First-principles data

r2SCAN+rVV10 run on In2S3 [Imm2] finished: mean In Bader volume = 18.9 Å³, mean S Bader volume = 30.5 Å³